InGaS3 in Cc by r²SCAN+rVV10 => unit cell volume (Z = 4) 477.8 Å³
Pt4GeSi3 in Pm by WC => unit cell volume 123.7 Å³, number of formula units Z 1, volume per atom 15.47 Å³
antifluorite Na2Se by PBEsol => unit cell volume 309.1 Å³, number of formula units Z 4
KRbLiHgF6 in P42/mmc by PBEsol => unit cell volume (Z = 2) 296.0 Å³
Ba2CaTeO6 in I4/m by PET-OMAD-S (machine-learned potential) => unit cell volume (20 atoms) 300.7 Å³
Y3Ag3Sb4 in I-43d by r²SCAN+rVV10 => unit cell volume (40 atoms) 965.6 Å³
La5Ir3 in R-3m by r2SCAN => unit cell volume (hexagonal axes) 739.0 Å³, number of atoms in the cell 24, volume per atom 30.79 Å³
W2Fe3P in P63/mmc by r2SCAN => unit cell volume (12 atoms) 149.3 Å³, volume per atom 12.44 Å³